Within PBEsol, ScGaN2 (P3m1) (-1.5% uniaxial strain along [1-100]) is found to have a computed Eg (direct) of 2.341 eV.
orthorhombic BaMgGe (Pnma, #62) was studied in HSE06, where its computed Eg (direct) equals 0.374 eV.
In3AlGa2As3Sb3 (P31m) was studied in r²SCAN, where its computed Eg (direct) equals 0.196 eV.
Experiment gives unstrained Zn3P2 (P42/nmc) a band gap of 1.5 eV. alpha-Zn3P2 (P4_2/nmc, #137) (biaxial ε∥ = -2%, (001) plane) was studied in HSE06, where its computed Eg (direct) equals 1.118 eV, its E_strained − E_unstrained equals 6.390 meV atom⁻¹ and its ⟨σ∥⟩ (tension positive) equals -2.419 GPa.
Rb2AgAlBr6 (Fm-3m) (on the lattice of Rb2AgAlCl6) was studied in HSE06, where its computed Eg (direct) equals 2.379 eV.
monoclinic PbCd3TeSSe2 (Cm, #8) (cell parameters taken from PbZn3TeSSe2) was studied in WC (remark: doubtful: a control may not isolate what it is meant to, or may not be quite as described), where its computed Eg (direct) equals 1.654 eV.
Within TM, rhombohedral Sr3VBiO8 (R3m, #160) is found to have a computed Eg (direct) of 1.807 eV.
Within vdW-DF, rhombohedral MgHg2Zn2S5 (R3m, #160) is found to have a computed Eg (direct) of 0.680 eV.
Within B3LYP, tetragonal Cd2SnGeN4 (I-4, #82) (cell parameters taken from Zn2SnGeN4) is found to have a computed Eg (direct) of 2.158 eV.
Within PBEsol, La4Sc3InO12 (P-1) is found to have a computed Eg (direct) of 4.206 eV.
Within r2SCANh, orthorhombic Mo3WTe8 (Imm2, #44) (biaxial ε∥ = +0.75%, (010) plane) is found to have a computed Eg (direct) of 1.384 eV.
triclinic C6H6In2Cl2Se4 (P-1, #2) (P = 1 GPa) was studied in vdW-DF-cx, where its computed Eg (direct) equals 3.131 eV.
Within r2SCAN+D3(BJ)-ATM, triclinic Al4S4BrClI2 (P1, #1) is found to have a computed Eg (direct) of 2.305 eV.
Within HSE06, NaCdIrH6 (F-43m) is found to have a computed Eg (direct) of 5.135 eV.
Measurements on SiC (3C, F-43m) at ambient pressure find a smallest direct gap of 6.0 eV (298 K). Within GW (G₀W₀@HSE06), SiC (Imm2) (at 5 GPa) is found to have a computed Eg (direct) of 2.705 eV.
triclinic C5H6N2O5 (P-1, #2) (biaxial ε∥ = +2.4%, (001) plane) was studied in r2SCAN+rVV10, where its computed Eg (direct) equals 2.905 eV.
Within PBEsol+D3(BJ), rhombohedral KMg2Cd2Sb3 (R-3m, #166) is found to have a computed Eg (direct) of 0.228 eV.
Within HSE06, cubic MgTiIrGa (F-43m, #216) is found to have a computed Eg (direct) of 1.737 eV and a mh* (harmonic average over directions) of 0.606 m₀.
Within evGW0@r2SCAN, Cs2Bi2O5 (P1) (-2.25% uniaxial strain along [100]) is found to have a computed Eg (direct) of 3.312 eV.
Within SCAN0, rhombohedral Lu2BiSbO6 (R3, #146) (biaxial ε∥ = -1%, (0001) plane) is found to have a computed Eg (direct) of 5.078 eV.
Within HSE06, monoclinic Rb2BaSn2Te4 (C2/m, #12) is found to have a computed Eg (direct) of 1.113 eV.
Within r²SCAN, triclinic C14H8Hg2I4S6 (P-1, #2) ((001)-plane biaxial strain: +2.25%, cell clamped out of plane) is found to have a computed Eg (direct) of 2.196 eV.
hexagonal AlBN2 (P-6m2, #187) was studied in HSE06, where its computed Eg (direct) equals 3.733 eV.
orthorhombic CdZn2SeTe2 (Imm2, #44) was studied in HSE06, where its computed Eg (direct) equals 1.885 eV.